First-principles data

r²SCAN+U predicts that monoclinic HfVO4 [C2/m] (remark: without scattering by spins) has a lattice thermal conductivity along a at 300 K by the Boltzmann equation in r2SCAN+U of 6.92 W/(m K), a lattice thermal conductivity along b at 300 K by the Boltzmann equation in r2SCAN+U of 9.80 W/(m K), a lattice thermal conductivity along c at 300 K by the Boltzmann equation in r2SCAN+U of 6.05 W/(m K), a lattice thermal conductivity in its best direction at 300 K by the Boltzmann equation in r2SCAN+U of 9.80 W/(m K) and a mean lattice thermal conductivity with one isotope of each element at 300 K by the Boltzmann equation in r2SCAN+U of 7.48 W/(m K).
r²SCAN with HSE06 band edges predicts that Si_Zn in Zn2SiO4 phase II (in the growth that favours it most) (remark: further charges may be stable) has a formation energy with Fermi level at valence band top (charge +2) of -4.51 eV, a formation energy with Fermi level at valence band top (charge +1) of -0.01 eV and a formation energy with Fermi level at valence band top (charge 0) of 4.56 eV.
DFT-r2SCAN gives HgZn2S2Se [P3m1] a calculated gap between filled and empty levels of 0.186 eV.
DFT-r2SCAN predicts that orthorhombic EuPdSb [Pnma] has an electrons per atom (filled shells, Eu 5d) of 1.7, an electrons per atom (filled shells, Eu 4f) of 6.8, a band centre from the Fermi level (filled shells, Eu 4f) of -0.33 eV, an electrons per atom (filled shells, Pd 4d) of 9.3, a band centre from the Fermi level (filled shells, Pd 4d) of -2.91 eV and an electrons per atom (filled shells, Sb 5s) of 1.4.
DFT-r2SCAN predicts that hexagonal VCrRh6 [P-6m2] (remark: metallic, and in good metals electrons carry most of the heat) has a bulk over shear modulus of 2.01, a longitudinal sound speed of 6.19 km/s, a transverse sound speed of 3.38 km/s, a mean sound speed of 3.77 km/s, a Debye temperature of 473 K and a minimum lattice thermal conductivity of 1.3 W/(m K).
r²SCAN+rVV10 gives tetragonal Ta4ON [I-4m2] (remark: doubtful: it includes the strain energy of another functional's geometry) a formation energy of -1.16 eV per atom.
DFT-r2SCAN predicts that tetragonal Ti2CrSn4 [P4/mmm] has a largest atomic moment of 3.82 μB, a magnetisation of 0.36 T, a size of the spin polarisation at Fermi level of 1 % and a lead of parallel spins over the best other order of 42 meV per magnetic atom.
r²SCAN+U predicts that Li2Co3MnO8 [C2/m] has a Curie Weiss temperature of -17 K.
DD-RSH-CAM with spin-orbit coupling gives double perovskite Ba2MgWO6 a calculated excess of the least direct gap over the band gap by DD-RSH-CAM of 0.06 eV.
DFT-HSE06 gives tetragonal SrPdBr4 [I-4m2] a calculated least direct gap of 2.26 eV and a calculated band gap with spin-orbit coupling of 2.15 eV.
DFT-r2SCAN predicts that monoclinic Ag5In [C2/m] has a bulk modulus of 97 GPa.
DFT-r2SCAN gives monoclinic HgWO4(110) surface [C2/c] (terminated by half a layer of Hg, with O beneath) a surface energy of 0.46 J/m².
r²SCAN+SOC predicts that tetragonal V5Cr4Mn [P4/mmm] has a magnetic anisotropy constant of -0.046 MJ/m³, a magnetic anisotropy energy of -0.0036 meV per magnetic atom and a spin magnetisation of 0.26 T.
DFT-HSE06 predicts that the (001) surface of La2HfO5 [Pnma] (ending in O over La, from the bulk band edges) has a surface electron affinity of 0.49 eV.
DFT-r2SCAN predicts that hexagonal ScIrAl [P-62m] has a colour CIELAB (L*) of 77, a colour CIELAB (a*) of 4, a colour CIELAB (b*) of -2 and a colour CIELAB (C*) of 4.
r²SCAN+U predicts that Ba2SrCu2HgO6 [P4/mmm] has an electrons per atom (filled shells, O 2p) of 5.3 and a band centre from the valence band top (filled shells, O 2p) of -2.45 eV.
HSE06 with r²SCAN's spin-orbit shift predicts that a bilayer with MoxW1−xS2 (x = 0.25) on top of WTeSe has a calculated lower sheet's gap of 1.493 eV and a calculated upper sheet's gap of 2.048 eV.
r²SCAN+rVV10 shifted to the HSE06 gap gives monoclinic TeSe5 [C2] a refractive index at long wavelengths of 3.50, an electronic permittivity of 12.2, a refractive index at 589 nm of 4.46, a birefringence at long wavelengths of 0.674, a birefringence at 589 nm of 1.349 and an onset of direct absorption at 1 per μm of 1.50 eV.
DFT-r2SCAN predicts that monoclinic La2Ni4CuB4 [C2/m] has a nearest neighbours (B–B) of 1.69 Å, a nearest neighbours (Ni–B) of 2.03 Å, a nearest neighbours (Cu–B) of 2.12 Å and a nearest neighbours (La–Ni) of 2.91 Å.
r²SCAN+rVV10 gives CaMg2As2 (10-11) deposited on CuGaSe2 (101) a work of separation of 0.621 J/m², a shortest distance across of 2.33 Å and an interface dipole of -0.817 eV.
DFT-HSE06 gives Si_Al in orthorhombic CaAl2Te4 [Cccm] (1 in 12) a substitution energy of 2.27 eV.
DFT-r2SCAN predicts that cubic Pa3Ge [Pm-3m] has an elongation of the equilibrium shape of 1, a flatness of the equilibrium shape of 1, a mean surface energy of the equilibrium shape of 1.495 J/m², a formation energy of a 5 nm particle of -0.049 eV per atom and a sphericity of the equilibrium shape of 0.93.
r²SCAN+rVV10 predicts that non-crystalline SiTiOx (Si:Ti = 84:16) (remark: a learned potential made the glass; this method failed its lab check; its conductivities tend to be low) has a Allen-Feldman thermal conductivity (600 K) of 1.10 W/(m K).
GW (G0W0 from r²SCAN) gives BaSeF [C2/m] a calculated least direct gap of 4.07 eV, a quasiparticle weight at valence top of 0.80, a quasiparticle weight at conduction bottom of 0.81, a calculated band gap with spin-orbit coupling of 4.00 eV and a calculated least direct gap with spin-orbit coupling of 4.05 eV.
r²SCAN+rVV10 gives monoclinic C12H8CoN4O2 [P21/c] an elastic constant (C46) of 17.2 GPa.
r²SCAN+rVV10 predicts that monoclinic KOsONCl5 [P21/m] has a quadrupole coupling size (O) of 5.13 MHz, a highest NQR line (O) of 1.54 MHz, a field gradient Vzz (N) of -2.72 ×10²¹ V/m², a field gradient's asymmetry (N) of 0.06, a quadrupole coupling size (N) of 1.35 MHz and a highest NQR line (N) of 1.03 MHz.
r²SCAN with HSE06 band edges predicts that V_O in beta-NaGaO2 (site 4a at 0.04 0.59 0.36) (remark: further charges may be stable) has a zero phonon line (electron capture at charge +2) of 2.43 eV, a relaxation energy (electron capture at charge +2) of 1.44 eV, a mean phonon energy (electron capture at charge +2) of 27 meV, a lower bound on the Huang Rhys factor (electron capture at charge +2) of 53.6, a classical barrier to nonradiative capture (electron capture at charge +2) of 0.17 eV and an emission peak if radiative (electron capture at charge +2) of 0.99 eV.
r²SCAN with HSE06 band edges predicts that K_i in rhombohedral K2LiAlH6 [R-3m] (in equilibrium with the phases into which the crystal would decompose) has a formation energy with Fermi level at valence band top (charge +1) of 0.48 eV and a formation energy with Fermi level at valence band top (charge 0) of 4.07 eV.
r²SCAN+U shifted to the HSE06 gap gives monoclinic SrMnTi(PO4)3 [Cc] a refractive index at long wavelengths of 1.78, an electronic permittivity of 3.18, a refractive index at 589 nm of 1.84, a birefringence at long wavelengths of 0.053, a birefringence at 589 nm of 0.059 and a Abbe number of 15.
DFT-r2SCAN gives tetragonal Sr2RhN2 [I4/mmm] a nearest neighbours (Rh–N) of 1.85 Å and a nearest neighbours (Sr–N) of 2.65 Å.
DFT-r2SCAN predicts that tetragonal Nb6VMo [I4/mmm] has a formation energy of -0.02 eV per atom.
DFT-HSE06 predicts that LiBeN [P21/c] has an electronic permittivity of 4.01, a refractive index of 2.00, a birefringence of 0.143, a reflectance below the gap of 0.112 and an electronic polarisability of 3.02 Å³ per formula unit.